Computed values

[r2SCAN] YScPtZn [F-43m]: reflectivity (450 nm) = 24 %, reflectivity (550 nm) = 38 %, reflectivity (633 nm) = 54 %, reflectivity (650 nm) = 56 %
[HISS] Fe4Co7Pt3 [P4mm, No. 99], Mo at the Fe position (Mo(Fe)) (site 3 of 4), dopant: Mo, 25% (remark: doubtful: it relaxed to a cell whose proportions differ from the given one's by over 8%): mean density of states in a window of roughly ±0.4 eV centred on E_F = 0.298 states/eV per atom, degree of spin polarisation around E_F = -16.70 %, M_tot per cell = 25.65 μ_B, maximum site-projected spin moment = 3.457 μ_B
[HSE06] cadmium selenide (CdSe) [P63/mmc, No. 194]: computed band gap = 1.1 eV; vs measured: CdSe (wurtzite, P63mc): band gap 1.73 eV (at Γ)
[SevenNet-0 (machine-learned potential)] BaLi4GeSi2 [P4/mmm, No. 123] (remark: doubtful: it relaxed to a cell whose proportions differ from the given one's by over 8%): elastic tensor component C44 = 4.84 GPa, ν_VRH = 0.311, v_L (polycrystal) = 3.708 km s⁻¹, isotropic aggregate V_S = 1.943 km s⁻¹, Debye temperature from elastic constants = 232.5 K
[r2SCAN+rVV10] Sr3In2As4 [C2/c]: ratio of bulk to shear moduli (K/G) = 1.79, longitudinal wave velocity = 3.98 km s⁻¹, speed of sound (transverse waves) = 2.25 km s⁻¹, mean sound speed = 2.50 km s⁻¹, Debye temperature T_D = 243 K, amorphous limit of the lattice thermal conductivity = 0.50 W/(m·K)
[r2SCAN] chromium aluminum carbide (Cr2AlC) [R3m, No. 160]: single-crystal elastic constant C11 = 347 GPa, single-crystal elastic constant C12 = 68.5 GPa, single-crystal elastic constant C13 = 84.8 GPa, single-crystal elastic constant C33 = 349 GPa, single-crystal elastic constant C44 = 123 GPa, single-crystal elastic constant C14 = -9.0 GPa
[r2SCAN] Sc3B4S [P-6m2, No. 187], (0001) surface plane: γ_surf = 1.6 J/m2
[r2SCAN] Au3Ga [Cmcm, No. 63]: bare plasma frequency ω_pl = 6.47 eV, Fermi velocity v_F (rms) = 10.8 ×10⁵ m/s, product of electrical resistivity ρ and carrier mean free path λ = 13.6 ×10⁻¹⁶ Ω m², ω_p,min = 6.05 eV, largest principal plasma frequency = 6.80 eV, ρ_0λ along the best axis = 11.7 ×10⁻¹⁶ Ω m²
[r2SCAN] Ca7Tl2PbN2 [Cmmm, No. 65]: CIELAB lightness = 71, CIE 1976 a* coordinate = 0.00, CIELAB b* = 1, chroma C* = 1
[r2SCAN] CuRuF6 [P-1, No. 2]: compression modulus = 33 GPa
[r2SCAN] La3Ir7Ge2 [R-3m, No. 166]: average Bader charge of La = 1.55 e, average Bader charge of Ir = -0.78 e, average Bader charge of Ge = 0.41 e
[r2SCAN] EuRh3B [Pm-3m]: average Bader volume of Eu = 15.8 Å3, average Bader volume of Rh = 17.4 Å3, average Bader volume of B = 6.9 Å3
[r2SCAN] Ho2Cu(SO4)2(TeO3)2 [P-1, No. 2], (001) surface plane, top layer Ho, then O: outward displacement of the outermost Ho atoms relative to the slab centre = -0.49 Å
[RPA@r2SCAN] Hf3Ge3N8 [R-3m, No. 166]: formation enthalpy = -0.7 eV/atom
[r2SCAN+rVV10] RbBa2BiO [P4/mmm]: average Bader volume of Rb = 25.4 Å3, average Bader volume of Ba = 29.1 Å3, average Bader volume of Bi = 59.7 Å3, average Bader volume of O = 17.2 Å3
[r2SCAN] Ta2Pt3Se8 [Pbam, No. 55] (remark: without LO-TO splitting): highest Γ-point phonon frequency = 262 cm^-1
[MACE-MPA-0 (machine-learned potential)] Mg5OSe4 [Immm] (remark: without LO-TO splitting): highest Γ-point phonon frequency = 370 cm^-1
[r2SCAN] Pd5TlGe [P4/mmm, No. 123]: formation enthalpy = -0.4 eV/atom
[HSE06] a-O-Ti (33.3 at.% Ti, balance O), interstitial N (N(i)) (remark: this method missed its lab check; a learned potential made the glass): 1σ site-to-site variation in the vertical trap level above E_V, charge state change +1 to 0 = 0.16 eV, 1σ site-to-site variation in the vertical trap level above E_V, charge state change 0 to +1 = 0.11 eV, 1σ site-to-site variation in the vertical trap level above E_V, charge state change 0 to -1 = 0.23 eV, 1σ site-to-site variation in the vertical trap level above E_V, charge state change -1 to 0 = 0.53 eV, 1σ site-to-site variation in the vertical trap level above E_V, charge state change -2 to -1 = 0.98 eV, 1σ site-to-site variation in the vertical trap level above E_V, charge state change -2 to -3 = 0.39 eV
[HSE06] C14H12CuN8S2 [C2/c, No. 15]: computed band gap = 3.2 eV
[HSE06] Ca2MgNi3As4 [P-4m2, No. 115]: computed band gap = 0.0 eV
[r2SCAN] Mg2AgAu4Al [R-3m]: real part of the dielectric function at 633 nm = -23, imaginary permittivity ε″ at 633 nm = 24
[MACE-MPA-0 (machine-learned potential)] Mn7CuO8 [P4/mmm, No. 123], at the lattice parameters of Mg7CuO8: compression modulus = 268 GPa
[r2SCAN] CuGa [Pnma]: D(E_F) = 0.22 per eV per atom
[r2SCAN+rVV10] indium monosulfide (InS) [Immm, No. 71]: size of the S NMR quadrupolar coupling C_Q = 5.57 MHz, highest-frequency S NQR line = 2.87 MHz
[r2SCAN] ZnBeS2 [Pmn21, No. 31]: effective e_33 along the optimum direction = 0.06 C/m², maximum longitudinal piezoelectric strain coefficient = 0.5 pC/N, highest piezoelectric d constant for shear deformation = 1.1 pC/N, hydrostatic piezoelectric strain coefficient (magnitude) = 0.1 pC/N, effective g_33 along the optimum direction = 7.0 mV m/N, maximum k_t² = 0.0 %
[r2SCAN+rVV10] C7H8N2O4 [P-1, No. 2]: shear modulus = 7.9 GPa, elastic modulus = 20.8 GPa, Poisson's ratio = 0.31, ρ = 1.56 g/cm^3, K = 13.9 GPa, universal anisotropy = 14
[r2SCAN+SOC] Ba2LuTaO6 [Fm-3m], electrons: (S²σ/τ)_max at T = 300 K = 18 ×10¹⁰ W/(m K² s), (S²σ/τ)_max at T = 600 K = 52 ×10¹⁰ W/(m K² s), (S²σ/τ)_max at T = 900 K = 85 ×10¹⁰ W/(m K² s)
[r2SCAN] Ni5Al3 [Cmmm], at 300 K: cubic force at classical thermal amplitudes (% of harmonic) = 15, percentage of the inverse lifetime of heat-carrying phonons due to four-phonon collisions = 5, percentage of κ_lat carried by phonon coherences = 3
[r2SCAN] NaCu4As2 [R-3m]: unscreened intraband plasma energy = 4.18 eV, smallest eigenvalue of the unscreened plasma frequency tensor = 0.65 eV, lowest plasmon frequency = 1.47 eV, transparency window width above the plasmon energy = 0.00 eV, fraction of incident sunlight absorbed by an opaque specimen = 54 %, daylight transmission at 10 nm thickness = 34 %
[HSE06+SOC] Sr(SCN)2 [C2/c], holes: thermoelectric power at 600 K and a carrier density of 1e+18 cm⁻³ = 737 uV/K, thermoelectric power at 600 K and a carrier density of 1e+19 cm⁻³ = 539 uV/K, thermoelectric power at 600 K and a carrier density of 1e+20 cm⁻³ = 342 uV/K, thermoelectric power at 600 K and a carrier density of 1e+21 cm⁻³ = 151 uV/K
[r2SCAN+U] Tl2CeNpO6 [Fm-3m, No. 225]: energy above the ground-state hull = 59 meV per atom, ρ = 9.00 g/cm^3